DFT results

r2SCAN+U run on Al2V2O7 [C2/c, No. 15] finished: average Bader volume of Al = 3.4 Å3, average Bader volume of V = 7.8 Å3, average Bader volume of O = 14.7 Å3
DFT-r2SCAN run on LiU2PuS4 [P2/m, No. 10] finished: average Bader volume of Li = 4.0 Å3, average Bader volume of U = 21.4 Å3, average Bader volume of Pu = 20.7 Å3, average Bader volume of S = 26.6 Å3
r2SCAN+rVV10 run on Ba2AlSbAs [P21/m] finished: average Bader volume of Ba = 31.0 Å3, average Bader volume of Al = 16.9 Å3, average Bader volume of Sb = 54.9 Å3, average Bader volume of As = 41.3 Å3
r2SCAN+rVV10 run on cubic K2ReBr6 finished: average Bader volume of K = 22.8 Å3, average Bader volume of Re = 14.8 Å3, average Bader volume of Br = 35.5 Å3